Simulation summary

GaLi3 in #225; GGA-PBE; unit cell volume 259.8 Å³; number of formula units Z 4
IrSi in #221; MS2; unit cell volume 26.28 Å³; number of atoms in the cell 2
Na2PO8I in #143; SevenNet-0 (machine-learned potential); unit cell volume 341.0 Å³; number of atoms in the cell 12
Au2CaGeSe2Te2 in C2; r²SCAN (remark: doubtful: the cells may differ in a second way, such as a distortion that only some of them made, so their differences needn't come from the stated change); unit cell volume 482.8 Å³; number of atoms in the cell 16
TiSi5N8 in Pm; HSE06; unit cell volume (Z = 1) 152.7 Å³
WTaLiO6 in #146; r²SCAN; unit cell volume (hexagonal axes) 312.1 Å³; number of atoms in the cell 27; volume per atom 11.56 Å³
SnGe2C in Pmm2; WC; unit cell volume 76.20 Å³; number of atoms in the cell 4
Al2CoLaMg in #123; GGA-PBEsol; unit cell volume (Z = 1) 98.01 Å³
TaScCa2O6 in #225; GGA-PBEsol; unit cell volume 506.6 Å³; number of formula units Z 4
NiK2F6 in #225; r2SCAN+U; unit cell volume 519.5 Å³; number of atoms in the cell 36
Zn2KCsP2 in #164; PET-OMat-S (machine-learned potential); unit cell volume 162.4 Å³; number of formula units Z 1
Al4In3SbAs6 in #8; N12; unit cell volume (Z = 2) 709.4 Å³
BiSb in #216; PET-OMat-S (machine-learned potential); unit cell volume 365.2 Å³; number of atoms in the cell 8
Mo2HfSe4Te2 in #156; rev-vdW-DF2; unit cell volume 216.4 Å³; number of formula units Z 1
SiSn in F-43m; GFN1-xTB (tight binding); unit cell volume 219.8 Å³; number of formula units Z 4; volume per atom 27.48 Å³
pyrochlore AgSbO3; rVV10; unit cell volume 1145 Å³; number of formula units Z 16